First-principles data

At the PBEsol level, Sc₈AsP₃Te₄ [R3̄m] shows a volume of the unit cell (hexagonal axes, 48 atoms) of 1024 Å³. According to r2SCAN+rVV10, ZnBeTe2 [I-42d] has a cell volume V of 401.1 Å³ and a number of formula units Z of 4. At the r2SCAN level, WCr2Al [Fm-3m] shows a conventional cell volume (Z = 4) of 218.4 Å³. At the r2SCAN level, BaBeSnO₄ [Cm] shows a unit-cell volume of 223.3 Å³ and a number of atoms in the cell of 14. At the r2SCAN+D3(BJ) level, Sb₆SeS₅ [P1] shows a unit-cell volume of 326.5 Å³ and a number of formula units Z of 1. At the LDA level, antiperovskite Sr₃SnO [Pm3̄m] shows a cell volume V of 126.8 Å³ and a number of atoms in the cell of 5. At the r2SCAN level, InGa₄AlNSb₅ [Cm] shows a conventional cell volume (Z = 2) of 632.3 Å³. At the r2SCAN-L level, V₂MoFe [Fm3̄m] shows a unit cell volume of 208.0 Å³ and a number of formula units Z of 4. According to r2SCAN+rVV10, C₁₃H₁₂BF₂N₃ [P1̄] has a cell volume (62 atoms) of 565.4 Å³ and a volume per atom of 9.120 Å³. At the PBEsol level, Ga2AlP2N [Imm2] shows a unit cell volume of 198.4 Å³ and a number of atoms in the cell of 12. At the LDA level, LaBi2O4I [P4/mmm] shows a cell volume (8 atoms) of 148.1 Å³ and a volume per atom of 18.51 Å³. According to PBEsol, GaAl3Sb3As [Amm2] has a volume of the unit cell of 441.8 Å³, a number of atoms in the cell of 16 and a volume per atom of 27.61 Å³.